Computed values

At the DFT-r2SCAN level, FeAl3 (Cmcm) shows a bulk elastic modulus of 112 GPa.
At the DFT-r2SCAN level, In4Sn3O12 (P1, No. 1) shows an occupation n_5s per In atom of 0.6, a VBM-referenced center of mass of the occupied In 5s partial DOS of -4.64 eV, an occupation n_5p per In atom of 0.7, a VBM-referenced center of mass of the occupied In 5p partial DOS of -2.87 eV, an occupation n_5s per Sn atom of 0.7 and a VBM-referenced center of mass of the occupied Sn 5s partial DOS of -6.17 eV.
According to DFT-r2SCAN, LiMg2Ga (Fm-3m, No. 225) has a magnetization M of 0.0 μ_B/atom.
At the r2SCAN+U level, MgPdV2O6 (P-1) shows a site magnetic moment (max.) of 0.71 Bohr magnetons, a magnetization of 0.00 T and an energetic preference for ferromagnetism over the lowest-lying alternative ordering of -4 meV per magnetic atom.
At the DFT-r2SCAN level, Cs2LiNp3O12 (R-3m, No. 166) shows a ΔHf of -2.6 eV/atom.
At the r2SCAN+rVV10 level, BaSm2Te4 (Pnma, No. 62) shows a zz component of the Ba electric-field-gradient tensor in its principal axis system of -0.69 ×10²¹ V/m², a Ba quadrupolar asymmetry parameter ηQ of 0.25, a magnitude of e²qQ/h at the Ba site of 3.94 MHz and a highest Ba NQR frequency of 1.99 MHz.
At the DFT-r2SCAN level, ZnBeSe2 (Pna2_1, No. 33) (at 300 kelvin) shows an intragrain lattice thermal conductivity along a for a grain size of 100 nm of 5.7 W/m-K, a lattice thermal conductivity κL of an individual 100 nm crystallite along the b axis of 6.1 W/m-K and a lattice thermal conductivity κL of an individual 100 nm crystallite along the c axis of 6.4 W/m-K.
According to r2SCAN+U, MnInTeO6 (Pc) has a magnetization M of 0.0 μ_B/atom.
At the r2SCAN+rVV10 level, K3H2Br3 (C2/m, No. 12) shows a Bader partial charge averaged over K sites of 0.84 e, a Bader partial charge averaged over H sites of -0.01 e and a Bader partial charge averaged over Br sites of -0.84 e.
At the DFT-r2SCAN level, La2Rh4BiAs3 (P-4m2) shows a CIELAB lightness of 73, a redness (a*) of 2, a CIELAB b* of 3 and a metric chroma C*ab of 3.
According to HSE06 + SOC, BaAs2 (Pc) has an intrinsic conductivity normalised by the scattering time τ along the axis of highest σ at 600 K of 0.0040 ×10¹⁸ per Ω m s, an intrinsic conductivity normalised by the scattering time τ along the axis of highest σ at 900 K of 0.098 ×10¹⁸ per Ω m s, an undoped electrical conductivity over relaxation time along the second principal axis at 600 K of 0.0020 ×10¹⁸ per Ω m s, an undoped electrical conductivity over relaxation time along the second principal axis at 900 K of 0.046 ×10¹⁸ per Ω m s, a smallest eigenvalue of the σ/τ tensor at zero doping and 600 K of 0.0018 ×10¹⁸ per Ω m s and a smallest eigenvalue of the σ/τ tensor at zero doping and 900 K of 0.038 ×10¹⁸ per Ω m s.
According to DFT-r2SCAN, V2Pd3Au2 (P-1, No. 2) has a V spin moment magnitude (with SOC) of 1.72 Bohr magnetons.
At the r2SCAN+rVV10 with HSE06 band edges level, a TmAu(100) (Pm-3m)/SnO2(100) (P4_2/mnm) stack, coincidence cell 2 (remark: this method failed a lab check: a barrier's change between two metals on one substrate; 4f levels left out) shows an electron injection barrier of -0.688 eV and a hole injection barrier of 3.54 eV.
According to DFT-r2SCAN, CaPd3Bi (Imma, No. 74) has a Bader volume averaged over Ca sites of 13.9 Å^3, a Bader volume averaged over Pd sites of 20.8 Å^3 and a Bader volume averaged over Bi sites of 26.3 Å^3.
According to PBE0, the B-Li pair (B_Si–Li_i) in alpha-quartz silica (P3_221, No. 154) has an Eb for (B_Si-Li_i)⁺¹ from B_Si⁰ + Li_i⁺¹ (energy cost of separating the pair) of 0.25 eV and an Eb for (B_Si-Li_i)⁰ from B_Si⁻¹ + Li_i⁺¹ (energy cost of separating the pair) of 1.46 eV.
At the r2SCAN and r2SCAN+rVV10 level, YSbSe3 (P2_1/m, No. 11) shows a low-frequency dielectric constant of 18.